Computed values

r2SCAN predicts that lithium neptunium selenide (Li3NpSe4) (Fmmm) has a conventional cell volume of 1387 Å³, a number of formula units Z of 8 and a volume per atom of 21.68 Å³.
r2SCAN gives MgMnO4 (P-1) a conventional cell volume of 142.1 Å³, a number of formula units Z of 2 and a volume per atom of 11.84 Å³.
SevenNet-0 (machine-learned potential) predicts that the Cu-Zn compound CuZn7 (Fm-3m) has a conventional cell volume (Z = 4) of 458.3 Å³.
MACE-MPA-0 (machine-learned potential) predicts that MgIrRuMnC (Pmmm) (remark: not the ground state) has a conventional cell volume (Z = 1) of 65.41 Å³ and a volume per atom of 13.08 Å³.
PBE predicts that calcium ruthenium osmium boride (CaRu2Os2B4) (P-4m2) has a conventional cell volume (18 atoms) of 213.3 Å³.
PBEsol gives AlCdNO (Pmc21) a conventional cell volume (Z = 2) of 102.2 Å³.
PET-OMat-S (machine-learned potential) predicts that TlGaSTe (Pm) (remark: doubtful: it relaxed to a cell whose proportions differ from the given one's by over 8%) has a conventional cell volume (Z = 2) of 244.5 Å³.
HSE06 gives MgAl2O7B2 (R-3c) a conventional cell volume (hexagonal axes) of 837.4 Å³, a number of formula units Z of 6 and a volume per atom of 11.63 Å³.
r2SCAN+rVV10 predicts that ZrCoGa2 (Cmcm) has a conventional cell volume of 240.7 Å³ and a number of formula units Z of 4.
r2SCAN gives xenotime-type LuAsO4 a conventional cell volume (24 atoms) of 301.8 Å³.
r2SCAN gives SnIn2GeAs2 (P1) a conventional cell volume of 154.5 Å³ and a number of formula units Z of 1.
r2SCAN gives ZrCo2SiC (Cmcm) a conventional cell volume (Z = 4) of 240.4 Å³ and a volume per atom of 12.02 Å³.
vdW-DF3-opt2 gives Sb4SeSTe4 (Pm) a conventional cell volume (10 atoms) of 306.8 Å³.
r2SCAN+rVV10 gives aluminum gallium phosphide (AlGaP2) (P3m1) a conventional cell volume of 81.15 Å³ and a number of formula units Z of 1.
PET-OMat-S (machine-learned potential) gives hexagonal La2O2S a conventional cell volume (5 atoms) of 99.46 Å³.
r2SCAN gives Pd2AlGaTe8 (P-1) (remark: doubtful: this method may have relaxed the cell to another structure than the given one) a conventional cell volume (12 atoms) of 314.9 Å³.
TM gives Ru2Si (P-62m) a conventional cell volume of 117.0 Å³ and a number of atoms in the cell of 9.
PBE gives GaAl6As6Bi (R3m) a conventional cell volume (hexagonal axes, 42 atoms) of 1043 Å³.
SCAN+rVV10 gives alpha-HgS a conventional cell volume of 147.5 Å³ and a number of atoms in the cell of 6.
PET-MAD-S 1.6 (machine-learned potential) predicts that CaLa2SiN (P4/mmm) has a conventional cell volume of 120.1 Å³ and a number of atoms in the cell of 5.
MACE-MPA-0 (machine-learned potential) predicts that calcium zinc oxide (Ca3ZnO4) (Cmmm) has a conventional cell volume (16 atoms) of 210.1 Å³.
GFN1-xTB (tight binding) gives In6P3As2Sb (P-4m2) a conventional cell volume of 338.1 Å³ and a number of formula units Z of 1.
PET-OMAD-S+D3(BJ) (machine-learned potential) predicts that B2NP (Cmm2) has a conventional cell volume of 97.79 Å³, a number of formula units Z of 2 and a volume per atom of 12.22 Å³.
PET-OMat-S (machine-learned potential) gives the Ca-Ag compound CaAg (Cmcm) a conventional cell volume (Z = 4) of 219.0 Å³.
rev-vdW-DF2 predicts that In4TeSeS2 (Pm) has a conventional cell volume of 240.4 Å³ and a number of atoms in the cell of 8.
MACE-MPA-0 (machine-learned potential) gives lithium tantalum selenide (LiTaSe3) (R3c) a conventional cell volume (hexagonal axes, Z = 6) of 672.0 Å³ and a volume per atom of 22.40 Å³.
PET-MAD-S 1.6 (machine-learned potential) gives strontium palladium antimonide (SrPd2Sb) (Pnma) a conventional cell volume (16 atoms) of 359.8 Å³.
r2SCAN predicts that the Co-Au compound Co8Au (I4/mmm) has a conventional cell volume (Z = 2) of 208.4 Å³ and a volume per atom of 11.58 Å³.
GFN1-xTB (tight binding) gives the W-Ir compound WIr7 (Fm-3m) a conventional cell volume of 488.5 Å³ and a number of atoms in the cell of 32.
r2SCAN gives MgAg2GeS4 (P-42m) a conventional cell volume of 179.0 Å³ and a number of formula units Z of 1.
r2SCAN gives perovskite OsNaO3 a conventional cell volume (20 atoms) of 214.8 Å³.
MS1 predicts that PtBaSO6 (P312) has a conventional cell volume of 122.5 Å³ and a number of atoms in the cell of 9.